Simulation summary

| Crystal | Space group | Method | Result |
|---|---|---|---|
| Au2Bi3 | P6_3/mmc | GGA-PBEsol | density of states within about 0.2 eV of the Fermi energy 0.450 states/eV per atom; arithmetic mean of the Voigt and Reuss shear moduli 8.05 GPa; Young's modulus (Voigt–Reuss–Hill average) 23.38 GPa; elastic tensor component C11 91.72 GPa; elastic tensor component C12 82.41 GPa; elastic tensor component C13 67.79 GPa |
| ordered Sr3BiSb0.5P0.5 | P2_1/c | r2SCAN+rVV10 shifted to the HSE06 gap | static refractive index n(0) 2.92; clamped-ion dielectric permittivity ε(∞) 8.51; index of refraction at 589 nm 3.75; long-wavelength birefringence 0.076; 589 nm birefringence 0.274; direct absorption onset at α = 1 μm⁻¹ 1.23 eV |